With r²SCAN, we obtain for Ir2MnRh5 in I4/mmm a resistivity times mean free path along worst axis of 10.3 ×10⁻¹⁶ Ω m² and a spin polarisation of current of 22 %.

Calculations on BiCoZr2 in P21/m with r²SCAN yield a resistivity times mean free path along worst axis of 42.8 ×10⁻¹⁶ Ω m².

With r²SCAN, we obtain for Ni6Sc5Y in Cmmm a resistivity times mean free path along worst axis of 9.17 ×10⁻¹⁶ Ω m².

Calculations on Au8Ga2Zn in P-1 with r²SCAN yield a resistivity times mean free path along worst axis of 17.2 ×10⁻¹⁶ Ω m².

Calculations on Ga2PtSr in Cmcm with r²SCAN yield a resistivity times mean free path along worst axis of 33.1 ×10⁻¹⁶ Ω m².

Calculations on Mg3In5 in Cm with r²SCAN yield a resistivity times mean free path along worst axis of 19.4 ×10⁻¹⁶ Ω m².

Calculations on Hf3SnC in Cmcm with r²SCAN yield a resistivity times mean free path along worst axis of 34.3 ×10⁻¹⁶ Ω m².

With r²SCAN+U, we obtain for NdNiO3 in Pnma a resistivity times mean free path along worst axis of 38.2 ×10⁻¹⁶ Ω m² and a spin polarisation of current of 100 %.